According to PBE, rhombohedral CoNi2O6Te (R3) has a conventional cell volume (hexagonal axes, 30 atoms) of 322.5 Å³.
At the PBEsol level, orthorhombic O6Sr2TiZr (Amm2) shows a unit cell volume of 263.5 Å³, a number of formula units Z of 2 and a volume per atom of 13.18 Å³.
At the r²SCAN level, Mn2Pt3Zn (P4/mmm) shows a unit-cell volume of 87.06 Å³ and a number of formula units Z of 1.
According to r²SCAN, tetragonal Mo4Nb (I4/mmm) has a volume of the conventional unit cell of 160.8 Å³, a number of atoms in the cell of 10 and a volume per atom of 16.08 Å³.
According to HSE06, tetragonal CaF2 (P4_2/mnm) has a volume of the unit cell (6 atoms) of 96.35 Å³.
According to vdW-DF-cx, monoclinic Pt3S4 (C2/m) has a conventional cell volume (Z = 2) of 234.7 Å³.
According to PBE, 2H-GaSb has a cell volume V (4 atoms) of 120.1 Å³.
According to PET-OMat-S (machine-learned potential), Ho2O2Se (P-3m1) has a volume of the conventional unit cell (5 atoms) of 86.21 Å³.